compound & symmetry & method & result & observed \\
\hline
rock-salt calcium selenide & Fm-3m, no. 225 & hybrid DFT (HSE06) & calculated Eg^dir 4.03 eV & smallest direct gap 4.9 eV (NaCl structure, 2 K, at X) \\
YCuHfS4 & Imma & DFT (r2SCAN) & shear elastic modulus 36.0 GPa; Young modulus 92.9 GPa; negative ratio of transverse to axial strain 0.29; density 5.06 g/cm3; bulk modulus 74.2 GPa; universal anisotropy factor AU 0.23 & - \\
Sb3Se2 & R-3m, no. 166 & r2SCAN+rVV10 & colour parameter L* 82; CIELAB a* (+ red, − green) -5; CIE b* -2; chroma (C*ab) 5 & - \\
W4Mo5 & I4/mmm, no. 139 & DFT (r2SCAN) & real permittivity ε′ at 633 nm 3.7; imaginary dielectric function ε2(633 nm) 30 & - \\